DFT results

compound & space group & theory & remark & result \\
\hline
CsRb2AsF6 & No. 14 & hybrid DFT (HSE06) & - & calculated smallest valence-to-conduction band separation at the same k-point 5.88 eV; calculated band gap with SOC 5.83 eV \\
Cd0.125Mg0.875S0.625Se0.375/In0.625Al0.375As0.5625P0.4375 heterostructure, (110) orientation, at the in-plane lattice constant of InP & - & HSE06 with spin–orbit coupling & - & valence band offset of the first layer with respect to the second layer -1.60 eV; calculated E_g(first layer) 3.33 eV; calculated E_g(second layer) 1.47 eV \\
MgTaCo4 & No. 216 & DFT (r2SCAN) & - & average cobalt spin moment with its induced spin polarisation included 1.27 μ_B \\
K3PmY2S6 & No. 12 & r2SCAN+rVV10 & 4f levels left out & hull distance 2 meV/atom; ρ 3.37 g/cm³ \\